According to PBEsol+DMFT, VSCl [C2/m] (-0.8% uniaxial strain along [010]) has a Sommerfeld coefficient γ of 12.219 mJ/(mol K²).